- Zr6NiZn2 in P-62m: DFT-r2SCAN shear modulus 44.3 GPa, modulus of elasticity in tension 116 GPa, Poisson's ratio 0.31, density ρ 6.87 g/cc, modulus of hydrostatic compression 104 GPa, Ranganathan–Ostoja-Starzewski anisotropy index 0.07
- monoclinic Cu2CdSiTe3S in Pc, #7: DFT-HSE06 mean atomic volume 25.8 Å³/atom
- monoclinic Ag2InGaTe2Se2 in C2, #5: r2SCAN+rVV10 shear modulus 14.2 GPa, modulus of elasticity in tension 39.0 GPa, Poisson's ratio 0.37, density ρ 5.86 g/cc, modulus of hydrostatic compression 50.0 GPa, Ranganathan–Ostoja-Starzewski anisotropy index 0.88
- trigonal YTiSbO6 in P-31c, #163, 600 K: DFT-r2SCAN κ_lat (a axis) 4.3 W/(m·K), b-direction phonon thermal conductivity kph 4.3 W/(m·K), lattice thermal conductivity along the c axis 3.5 W/(m·K)
- orthorhombic BaCuScS3 in Cmcm, #63, hole carriers: HSE06 with spin–orbit coupling peak thermoelectric power factor per relaxation time at 300 K 7.6 ×10¹⁰ W/(m K² s), peak thermoelectric power factor per relaxation time at 600 K 22 ×10¹⁰ W/(m K² s), peak thermoelectric power factor per relaxation time at 900 K 35 ×10¹⁰ W/(m K² s)
- triclinic C10H4Cl2N2S in P-1, #2: r2SCAN+rVV10 electron DOS mass mde 6.0 m_e, effective density of states for electrons at T = 300 K 3.7e+20 cm^-3, E_CB2 − E_CB1 0.14 eV, hole effective mass mp* 1.9 m_e, valence-band density-of-states effective mass 2.7 m_e, effective density of states for holes at T = 300 K 1.1e+20 cm^-3
- cubic TiMnFe4 in F-43m, #216: DFT-r2SCAN (remark: metallic, and in good metals electrons carry most of the heat) K/G 1.79, longitudinal sound velocity 6.20 km s⁻¹, sound velocity vT (shear mode) 3.51 km s⁻¹, Debye velocity 3.90 km s⁻¹, Debye temp. 495 K, κ_min 1.3 W/(m·K)
- cubic TiWCr4 in F-43m, #216: DFT-r2SCAN Bader volume averaged over Ti sites 9.6 Å3, Bader volume averaged over W sites 19.0 Å3, Bader volume averaged over Cr sites 12.4 Å3
- tetragonal CsNaTe in P4/nmm, #129, sodium self-interstitial: DFT-HSE06 (+/0) charge transition level above the VBM 2.84 eV, (+/0) charge transition level below the CBM 0.06 eV
- orthorhombic SrB2Se6 in Cmc21, #36: r2SCAN with spin–orbit coupling valence-band spin splitting Δv 46 meV, energy separation of the spin-split conduction bands 0.00 meV
- YLuCd2P2O2 in P2/m, on the lattice of YLuZn2P2O2: DFT-r2SCAN median of the optical transition energies 5.152 eV
- orthorhombic CePtZn in Pnma, #62: DFT-r2SCAN 3d orbital population per Zn atom (occupied states) 9.9, EF-referenced center of mass of the occupied Zn 3d partial DOS -7.26 eV
- orthorhombic TiNi2 in Cmcm, #63: MEAM (force field) (remark: doubtful: it relaxed to a cell whose proportions differ from the given one's by over 8%) min. optical phonon freq. at Γ (imag. as negative) 128.1 1/cm
- Li4GeS4 in Pnma: BLYP heat of formation -1.16 eV/atom
- orthorhombic La2CuMnSe5 in Cmc21, #36, pair of Cu_Mn and Mn_Cu antisite defects, charge: 0: DFT-r2SCAN total energy change on exchanging the positions of two nearby atoms 0.37 eV
- rhombohedral Pt3GaO8 in R-3m, #166: r2SCAN+rVV10 zz component of the Ga electric-field-gradient tensor in its principal axis system 6.79 ×10²¹ V/m², η of the EFG at Ga 0.00, magnitude of CQ(Ga) 28.1 MHz, highest ν_NQR(Ga) 14.0 MHz
- BaSrGaGeN in P21/m: r2SCAN+rVV10 shear modulus 31.6 GPa, modulus of elasticity in tension 78.0 GPa, Poisson's ratio 0.24, density ρ 5.12 g/cc, modulus of hydrostatic compression 48.3 GPa, Ranganathan–Ostoja-Starzewski anisotropy index 0.35
- trigonal CaYCu2Ge2 (11-20) in P-3m1, #164, t_film = 6.3 Å: DFT-HSE06 E_vac − EF 4.13 eV
- orthorhombic Au3Ga2Bi in Pmmn, #59: DFT-r2SCAN heat of formation -0.12 eV/atom
- Sr4GeSeBr2 in P2/m: TASK (remark: doubtful) conduction-band effective mass 0.45 m_e
- monoclinic Ag2MnCl6 in P21/c, #14: r2SCAN+U magnetization M 0.33 Bohr magnetons per atom
- Pb8S3Se3Te2 in Pm, neutral Se vacancy (site 1 of 3), 32-atom cell: DFT-r2SCAN total spin magnetic moment of the cell 0.000 Bohr magnetons, largest single-site spin moment (m_max) 0.000 Bohr magnetons
- trigonal RbGaPaCl6 in P-31c, #163: r2SCAN+rVV10 magnitude of CQ(Ga) 5.96 MHz, highest ν_NQR(Ga) 2.98 MHz, zz component of the Cl electric-field-gradient tensor in its principal axis system 4.26 ×10²¹ V/m², η of the EFG at Cl 0.56, magnitude of CQ(Cl) 8.41 MHz, highest ν_NQR(Cl) 4.42 MHz
- cubic perovskite RbZnF3 in Pm-3m, #221: DD-RSH-CAM calculated electronic band gap 10.54 eV